{"compound": "orthorhombic TaAgAl", "space_group": "Imma", "method": "r2SCAN meta-GGA", "minimum optical phonon frequency ω_min at the Γ point (imaginary modes negative) [cm⁻¹]": 50.85}
{"compound": "hexagonal vanadium(II) selenide", "space_group": "P63/mmc", "system": "-1% uniaxial strain along [0001]", "method": "DFT (PBEsol)", "remark": "not the ground state", "minimum optical phonon frequency ω_min at the Γ point (imaginary modes negative) [cm⁻¹]": 143.9}
{"compound": "tetragonal SrNi2As2", "space_group": "I4/mmm", "system": "-1.5% biaxial strain in the (100) plane", "method": "r2SCAN meta-GGA", "minimum optical phonon frequency ω_min at the Γ point (imaginary modes negative) [cm⁻¹]": -28.67}
{"compound": "Hg3Zn2Te5", "space_group": "I-4m2", "system": "+2.4% uniaxial strain along [001], other dimensions held", "method": "PET-OMAD-S+D3(BJ) (machine-learned potential)", "minimum optical phonon frequency ω_min at the Γ point (imaginary modes negative) [cm⁻¹]": 17.16}
{"compound": "Cu3Au-type TaIr3", "system": "at 2 GPa", "method": "DFT-LDA", "minimum optical phonon frequency ω_min at the Γ point (imaginary modes negative) [cm⁻¹]": 133.4}
{"compound": "tetragonal Cu2CaGeSe4", "space_group": "I-42m", "method": "PET-OMat-S (machine-learned potential)", "minimum optical phonon frequency ω_min at the Γ point (imaginary modes negative) [cm⁻¹]": 46.85}
{"compound": "tetragonal MgYScAu2", "space_group": "I-4m2", "method": "DFT (PBEsol)", "minimum optical phonon frequency ω_min at the Γ point (imaginary modes negative) [cm⁻¹]": 69.15}
{"compound": "tetragonal HfIn2Ga", "space_group": "I-4m2", "system": "on the lattice of HfIn2Al", "method": "HISS", "minimum optical phonon frequency ω_min at the Γ point (imaginary modes negative) [cm⁻¹]": 60.76}
{"compound": "trigonal carborundum", "space_group": "P3m1", "system": "+3% biaxial strain in the (11-20) plane", "method": "DFT-LDA", "minimum optical phonon frequency ω_min at the Γ point (imaginary modes negative) [cm⁻¹]": 161.3}
{"compound": "LaRh2Zn3", "space_group": "P6/mmm", "system": "+1% uniaxial strain along [1-100]", "method": "PET-MAD-S 1.6 (machine-learned potential)", "minimum optical phonon frequency ω_min at the Γ point (imaginary modes negative) [cm⁻¹]": 85.12}
{"compound": "rhombohedral Ti2Nb2Ru", "space_group": "R-3m", "method": "MACE-MPA-0 (machine-learned potential)", "minimum optical phonon frequency ω_min at the Γ point (imaginary modes negative) [cm⁻¹]": 153.2}
{"compound": "monoclinic Sc2InYN4", "space_group": "P2/m", "method": "DFT-LDA", "minimum optical phonon frequency ω_min at the Γ point (imaginary modes negative) [cm⁻¹]": 116.3}
{"compound": "monoclinic V3Ru2Ir", "space_group": "C2/m", "method": "PET-OMat-S (machine-learned potential)", "minimum optical phonon frequency ω_min at the Γ point (imaginary modes negative) [cm⁻¹]": -29.00}
{"compound": "trigonal CaVZnF6", "space_group": "P312", "method": "MACE-MPA-0 (machine-learned potential)", "minimum optical phonon frequency ω_min at the Γ point (imaginary modes negative) [cm⁻¹]": 117.3}
{"compound": "trigonal Cd2SnSSe2", "space_group": "P3m1", "system": "on the lattice of Cd2ZnSSe2", "method": "r2SCAN meta-GGA", "minimum optical phonon frequency ω_min at the Γ point (imaginary modes negative) [cm⁻¹]": -48.91}
{"compound": "monoclinic PtAu3", "space_group": "C2/m", "system": "+2.4% biaxial strain in the (001) plane", "method": "r2SCAN meta-GGA", "minimum optical phonon frequency ω_min at the Γ point (imaginary modes negative) [cm⁻¹]": 45.57}
{"compound": "cubic lutetium dihydride", "method": "r2SCAN meta-GGA", "minimum optical phonon frequency ω_min at the Γ point (imaginary modes negative) [cm⁻¹]": 976.9, "total EPC strength λ": 0.325, "conduction-electron mean free path at 300 K [nm]": 10.27}
{"compound": "hexagonal MoCo5", "space_group": "P-62m", "method": "PET-OMat-S (machine-learned potential)", "minimum optical phonon frequency ω_min at the Γ point (imaginary modes negative) [cm⁻¹]": 169.1}
{"compound": "trigonal Pb3HgS2Te2", "space_group": "P3m1", "system": "on the lattice of Cd3HgS2Te2", "method": "PET-OMat-S (machine-learned potential)", "minimum optical phonon frequency ω_min at the Γ point (imaginary modes negative) [cm⁻¹]": -25.67}
{"compound": "tetragonal ScAlN2", "space_group": "P-4m2", "system": "+1% biaxial strain in the (001) plane", "method": "r2SCAN meta-GGA", "minimum optical phonon frequency ω_min at the Γ point (imaginary modes negative) [cm⁻¹]": 286.9, "average lattice thermal conductivity at 300 K [W/m·K]": 88.30, "phonon thermal conductivity perpendicular to the c-axis at 300 K [W/m·K]": 100.5, "κph ∥ c at 300 K [W/m·K]": 63.93, "direction-averaged lattice contribution to the thermal conductivity at 300 K with every element isotopically pure [W/m·K]": 88.36}
{"compound": "rhombohedral lithium scandium oxide", "space_group": "R-3m", "method": "SevenNet-l3i5 (machine-learned potential)", "minimum optical phonon frequency ω_min at the Γ point (imaginary modes negative) [cm⁻¹]": -138.4}
{"compound": "tetragonal Rb2SCl4IBr", "space_group": "I4mm", "method": "HSE06 hybrid DFT", "minimum optical phonon frequency ω_min at the Γ point (imaginary modes negative) [cm⁻¹]": 11.96}
{"compound": "tetragonal Sn2NbTe2", "space_group": "I4/mmm", "method": "r²SCAN+D3(BJ)", "minimum optical phonon frequency ω_min at the Γ point (imaginary modes negative) [cm⁻¹]": 61.47}
{"compound": "hexagonal CaAlBiO", "space_group": "P63mc", "method": "r2SCAN meta-GGA", "minimum optical phonon frequency ω_min at the Γ point (imaginary modes negative) [cm⁻¹]": 44.43, "average lattice thermal conductivity at 300 K [W/m·K]": 2.696, "phonon thermal conductivity perpendicular to the c-axis at 300 K [W/m·K]": 2.605, "κph ∥ c at 300 K [W/m·K]": 2.876, "direction-averaged lattice contribution to the thermal conductivity at 300 K with every element isotopically pure [W/m·K]": 2.699}
{"compound": "MnAg9Au2", "space_group": "P4/mmm", "method": "PET-OMat-S (machine-learned potential)", "minimum optical phonon frequency ω_min at the Γ point (imaginary modes negative) [cm⁻¹]": 46.35}
{"compound": "cubic V6WSi", "space_group": "Pm-3", "method": "HSE06 hybrid DFT", "minimum optical phonon frequency ω_min at the Γ point (imaginary modes negative) [cm⁻¹]": 117.7}
{"compound": "rhombohedral CdZn4SeTe4", "space_group": "R3m", "method": "Stillinger-Weber (force field)", "minimum optical phonon frequency ω_min at the Γ point (imaginary modes negative) [cm⁻¹]": 34.49}
{"compound": "tetragonal Li2ZnGeS4", "space_group": "I-42m", "system": "on the lattice of Li2ZnGeSe4", "method": "DFT (PBEsol)", "minimum optical phonon frequency ω_min at the Γ point (imaginary modes negative) [cm⁻¹]": 104.9, "average electronic part of the relative permittivity": 5.011, "static refractive index n(0) averaged over directions": 2.239, "linear birefringence (e-ray index minus o-ray index)": -0.200}
{"compound": "tetragonal HfIrAgSn", "space_group": "I-4m2", "method": "DFT (PBEsol)", "minimum optical phonon frequency ω_min at the Γ point (imaginary modes negative) [cm⁻¹]": 92.99}
{"compound": "triclinic silver(II) sulphate", "space_group": "P-1", "system": "+1.5% biaxial strain in the (010) plane", "method": "DFT (PBEsol)", "minimum optical phonon frequency ω_min at the Γ point (imaginary modes negative) [cm⁻¹]": 64.51}
{"compound": "tetragonal In2GaF5", "space_group": "I4mm", "method": "r²SCAN+rVV10", "minimum optical phonon frequency ω_min at the Γ point (imaginary modes negative) [cm⁻¹]": 51.38}
{"compound": "Li2NaInCl6", "space_group": "R3", "system": "-2.4% biaxial strain in the (10-10) plane", "method": "r2SCAN meta-GGA", "minimum optical phonon frequency ω_min at the Γ point (imaginary modes negative) [cm⁻¹]": 89.76}